Compound & Symmetry & System & Functional & Remark & Result & measured \\
\hline
YAu₅ & F4̄3m & - & r2SCAN & - & hull distance 50 meV per atom; cohesive energy (E_coh) 4.01 eV atom⁻¹; DOS at EF 0.49 per eV per atom; unenhanced Sommerfeld coefficient γ 7.02 mJ/(mol K²); D_calc 15.28 g/cc; formation energy per atom including spin-orbit coupling -0.486 eV atom⁻¹ & - \\
Dy2Fe12P7 & Pm & - & r2SCAN & - & hull distance 29 meV per atom; DOS at EF 0.48 per eV per atom; unenhanced Sommerfeld coefficient γ 23.9 mJ/(mol K²); D_calc 7.46 g/cc; total magnetic moment μ_tot excluding 4f electrons 0.28 μB per formula unit & - \\
Ti₂NbGa₄ & I4/mmm & - & r2SCAN & - & hull distance 51 meV per atom; cohesive energy (E_coh) 4.31 eV atom⁻¹; DOS at EF 0.48 per eV per atom; unenhanced Sommerfeld coefficient γ 7.84 mJ/(mol K²); D_calc 7.01 g/cc & - \\
Sr6Pd2PtN & P21/c & - & r2SCAN & - & hull distance 87 meV per atom; cohesive energy (E_coh) 3.52 eV atom⁻¹; DOS at EF 0.62 per eV per atom; unenhanced Sommerfeld coefficient γ 14.6 mJ/(mol K²); D_calc 5.32 g/cc; formation energy per atom including spin-orbit coupling -0.556 eV atom⁻¹ & - \\
CaCuGe₃ & C2/m & - & r2SCAN & - & hull distance 64 meV per atom; cohesive energy (E_coh) 3.83 eV atom⁻¹; DOS at EF 0.26 per eV per atom; unenhanced Sommerfeld coefficient γ 3.05 mJ/(mol K²); D_calc 5.56 g/cc & - \\
Ge₅₀Si₁₁S₃₉ glass & - & - & r2SCAN+rVV10 & a learned potential made the glass & vibrational entropy S_vib at 300 K 3.72 k_B per atom; zero-point vibrational energy (ZPVE) 40.8 meV per atom & - \\
MoNiSi₂ & P4/nmm & - & r2SCAN & - & wavenumber of the lowest-lying optical phonon at the Brillouin zone centre (negative if imaginary) 143.9 cm-1; directionally averaged linear coefficient of thermal expansion (CTE) at 300 K 6.681 ppm/°C; mode-averaged Grüneisen parameter at T = 300 K 1.514; molar heat capacity at constant pressure and 300 K 85.84 J/(mol K); entropy at 298.15 K 85.96 J/(mol K) & - \\
(HfO₂)₀.₃₅(TiO₂)₀.₃₅(ZrO₂)₀.₃ glass & - & - & r2SCAN+rVV10 & a learned potential made the glass & vibrational entropy S_vib at 300 K 2.25 k_B per atom; zero-point vibrational energy (ZPVE) 70.7 meV per atom & - \\
BaCoV2O8 & P-3 & - & r2SCAN+U & - & S_vib at 50 K 20 J/(mol K); S_vib at 100 K 66 J/(mol K); S_vib at 200 K 158 J/(mol K); S_vib at 298 K 236 J/(mol K); S_vib at 600 K 410 J/(mol K); S_vib at 1000 K 553 J/(mol K) & - \\
SrPd2Si2 & I4/mmm & - & r2SCAN & - & constant-volume heat capacity (Cv, 50 K) 38.0 J/(mol K); constant-volume heat capacity (Cv, 100 K) 77.5 J/(mol K); constant-volume heat capacity (Cv, 200 K) 108.0 J/(mol K); constant-volume heat capacity (Cv, 298 K) 116.5 J/(mol K); constant-volume heat capacity (Cv, 600 K) 122.5 J/(mol K); constant-volume heat capacity (Cv, 1000 K) 124.0 J/(mol K) & - \\
CuCl3 & C2/m & -2.4% uniaxial strain along [001] & PBEsol+DMFT & - & Sommerfeld coefficient 13.808 mJ/(mol K²) & - \\
LaAl₄ & Imma & - & r2SCAN & - & hull distance 43 meV per atom; cohesive energy (E_coh) 4.00 eV atom⁻¹; DOS at EF 0.30 per eV per atom; unenhanced Sommerfeld coefficient γ 3.55 mJ/(mol K²); D_calc 3.93 g/cc & LaAl4 (rhombic): density 4.167 g/cm³ (X-ray density) \\
MgO & - & - & PBEsol, harmonic & - & ratio of upper to lower edge frequency of the lowest phonon band gap (PBEsol, 1 if no gap) 1; PBEsol zero-point energy 72.2 meV per atom; S_vib (298 K, PBEsol) 28.0 J/(mol K); harmonic volumetric specific heat at 298 K calculated with PBEsol 3.30 MJ/(m³·K) & standard entropy 6.4 cal/(mol K) (298 K, low-temperature heat capacity) \\
PdP3O9 & P-1 & - & r2SCAN & - & constant-volume heat capacity (Cv, 50 K) 29 J/(mol K); constant-volume heat capacity (Cv, 100 K) 77 J/(mol K); constant-volume heat capacity (Cv, 200 K) 152 J/(mol K); constant-volume heat capacity (Cv, 298 K) 200 J/(mol K); constant-volume heat capacity (Cv, 600 K) 274 J/(mol K); constant-volume heat capacity (Cv, 1000 K) 303 J/(mol K) & - \\
Na₂Cu₂Si₄O₁₁ & P1̄ & - & r2SCAN & - & S_vib at 50 K 23 J/(mol K); S_vib at 100 K 82 J/(mol K); S_vib at 200 K 213 J/(mol K); S_vib at 298 K 327 J/(mol K); S_vib at 600 K 587 J/(mol K); S_vib at 1000 K 808 J/(mol K) & - \\
YPd₆Zn & P4/mmm & - & r2SCAN & - & hull distance 38 meV per atom; cohesive energy (E_coh) 4.36 eV atom⁻¹; DOS at EF 0.90 per eV per atom; unenhanced Sommerfeld coefficient γ 17.04 mJ/(mol K²); D_calc 10.35 g/cc & - \\